First-principles data

gamma-titanium monoaluminide (space group No. 123) by r²SCAN => compression modulus 115 GPa; vs lab value: TiAl (γ, P4/mmm): bulk modulus 110 GPa (298 K)
AuSc3N2 (space group P63/mmc) by r²SCAN => net spin magnetic moment including spin–orbit interaction 0.45 μB per formula unit